First-principles data

At the DFT (PBE) level, Sn2SSe (R-3m) shows a volume of the unit cell (hexagonal axes) of 321.0 Å³ and a number of formula units Z of 3.